According to r2SCAN with HSE06 band edges, a Si_As center in KAsF6 [R-3m] (remark: further charges may be stable) has a photoluminescence linewidth at 300 K for recombination of a conduction-band electron with the defect in charge state 0 of 1.05 eV. According to r2SCAN with HSE06 band edges, a Nb_Ti center in hexagonal ZnTiO3 has a PL FWHM (300 K, hole capture, initial charge 0) of 0.55 eV. According to r2SCAN with HSE06 band edges, an Al_Ti center in MgTi2O2(PO4)2 [P21/c] has a photoluminescence linewidth at 300 K for recombination of a conduction-band electron with the defect in charge state 0 of 0.84 eV. According to r2SCAN with HSE06 band edges, a C_P center in CaP [P-62m] (Wyck. 2e, frac. coords [0, 0, 0.3]) has a PL FWHM (300 K, hole capture, initial charge -1) of 0.34 eV. According to r2SCAN+rVV10 with HSE06 band edges, a Se_I center in ScI3 [R-3] has a photoluminescence linewidth at 300 K for recombination of a conduction-band electron with the defect in charge state 0 of 0.40 eV. According to r2SCAN with HSE06 band edges, K on Ba's site in BaAs2O6 [C2/c] (remark: further charges may be stable) has a photoluminescence linewidth at 300 K for recombination of a conduction-band electron with the defect in charge state 0 of 0.78 eV. According to r2SCAN with HSE06 band edges, F on S's site in Na2Ba2UO2S4 [P-1] (site 2i at 0.32 0.66 0.82) has a PL FWHM (300 K, hole capture, initial charge 0) of 0.46 eV. At the r2SCAN with HSE06 band edges level, Li on Ca's site in CaSnO3 [Pnma] shows a photoluminescence linewidth at 300 K for recombination of a conduction-band electron with the defect in charge state 0 of 0.64 eV. At the r2SCAN with HSE06 band edges level, a Mg dopant on a Sm site in BaSm2PtO5 [P4/mbm] (remark: further charges may be stable) shows a photoluminescence linewidth at 300 K for recombination of a conduction-band electron with the defect in charge state 0 of 0.58 eV. According to r2SCAN+rVV10 with HSE06 band edges, Sn on Sb's site in InSbS3 [Pnma] (remark: further charges may be stable) has a photoluminescence linewidth at 300 K for recombination of a conduction-band electron with the defect in charge state 0 of 0.37 eV. According to r2SCAN with HSE06 band edges, a C_O center in PdSO4 [C2/c] (at (0.17, 0.06, 0.79), Wyckoff 8f) (remark: further charges may be stable) has a photoluminescence linewidth at 300 K for recombination of a conduction-band electron with the defect in charge state +1 of 0.50 eV. According to HSE06, Mg on Ga's site in GaAl7O12 [R-3] (remark: further charges may be stable) has a photoluminescence linewidth at 300 K for recombination of a conduction-band electron with the defect in charge state 0 of 0.80 eV. At the r2SCAN with HSE06 band edges level, Ga on S's site in Y3GaS6 [Cmc21] (site 4a at 0 0.46 0.77) (remark: further charges may be stable) shows a photoluminescence linewidth at 300 K for recombination of a conduction-band electron with the defect in charge state +2 of 0.37 eV. According to r2SCAN with HSE06 band edges, a Fe_Ta center in Sr3Ta6Si4O26 [P-62m] (remark: further charges may be stable) has a photoluminescence linewidth at 300 K for recombination of a conduction-band electron with the defect in charge state -1 of 0.84 eV. At the DD-RSH-CAM level, Ta on Cd's site in wurtzite CdSe [P63mc] (remark: further charges may be stable) shows a PL FWHM (300 K, hole capture, initial charge +1) of 0.32 eV. At the r2SCAN with HSE06 band edges level, a Li_Zn center in ZnP2S6 [C2/c] (remark: further charges may be stable) shows a photoluminescence linewidth at 300 K for recombination of a conduction-band electron with the defect in charge state 0 of 0.48 eV. According to r2SCAN with HSE06 band edges, a F_O center in huntite-type HoAl3(BO3)4 (Wyck. 9e, frac. coords [0.85, 0, 0.5]) has a PL FWHM (300 K, hole capture, initial charge 0) of 1.16 eV. At the r2SCAN with HSE06 band edges level, a S_N center in Si2(CN2)N2 [Aea2] (8b position, fractional coordinates 0.03, 0.09, 0.06) shows a photoluminescence linewidth at 300 K for recombination of a conduction-band electron with the defect in charge state +1 of 0.91 eV. According to r2SCAN with HSE06 band edges, Cd vacancy in Na6CdCl8 [Fm-3m] has a photoluminescence linewidth at 300 K for recombination of a conduction-band electron with the defect in charge state -1 of 0.75 eV. According to r2SCAN with HSE06 band edges, interstitial O in Ga4TiO8 [C2/m] has a photoluminescence linewidth at 300 K for recombination of a conduction-band electron with the defect in charge state -1 of 0.80 eV. At the r2SCAN+rVV10 with HSE06 band edges level, a V_Zn center in Zn2SnSe4 [I-4] (Wyckoff site 2a, x = 0, y = 0, z = 0) (remark: further charges may be stable) shows a photoluminescence linewidth at 300 K for recombination of a conduction-band electron with the defect in charge state -1 of 0.30 eV. According to r2SCAN with HSE06 band edges, a N_O center in BaSr3O4 [Cmmm] (Wyckoff site 4i, x = 0, y = 0.26, z = 0) has a PL FWHM (300 K, hole capture, initial charge -1) of 0.53 eV. At the r2SCAN with HSE06 band edges level, Co on Sn's site in rutile SnO2 [P42/mnm] (remark: further charges may be stable) shows a photoluminescence linewidth at 300 K for recombination of a conduction-band electron with the defect in charge state +1 of 0.48 eV. At the HSE06 level, interstitial Cr in wurtzite GaN [P63mc] (remark: further charges may be stable) shows a photoluminescence linewidth at 300 K for recombination of a conduction-band electron with the defect in charge state +3 of 0.58 eV.